LDA (VWN) predicts that Al3CoRh2 [P4/mmm] has a N(E) within ~0.2 eV of EF of 0.336 states/eV per atom.

MS0 predicts that ZrHfCrC [P-6m2] (on the lattice of ZrWCrC) has a N(E) within ~0.2 eV of EF of 0.797 states/eV per atom, a degree of spin polarisation around EF of -17.41 % and a maximum atom-resolved spin moment of 1.241 μB.

HSEsol gives Au6Si [R-3m] a N(E) within ~0.2 eV of EF of 0.224 states/eV per atom.

HSE06 predicts that the (11-20) surface of La2RuSi [R3m] (8.4 Å film) has a N(E) within ~0.2 eV of EF of 0.879 states/eV per atom.

r²SCAN predicts that a ZnCuIrSr(11-20) slab [R3m] (4.3-Å-thick slab) has a N(E) within ~0.2 eV of EF of 0.505 states/eV per atom.

HISS predicts that SnNiRhHf [F-43m] has a N(E) within ~0.2 eV of EF of 0.449 states/eV per atom, a ⟨vF⟩ of 5.096 10⁵ m/s, a G_Hill of 43.08 GPa, a Young's modulus (Voigt–Reuss–Hill average) of 120.2 GPa, a C11 of 222.3 GPa and a C12 of 175.1 GPa.

r²SCAN gives the (100) surface of Sr3Cr2O8 [C2] (12.9 Å film) a N(E) within ~0.2 eV of EF of 0.344 states/eV per atom, a degree of spin polarisation around EF of 100 % and a maximum atom-resolved spin moment of 1.121 μB.

HSE06 predicts that a Fe2ScYCGe2(010) slab [Cm] (5.8-Å-thick slab) has a N(E) within ~0.2 eV of EF of 0.390 states/eV per atom, a degree of spin polarisation around EF of 16.61 % and a maximum atom-resolved spin moment of 2.370 μB.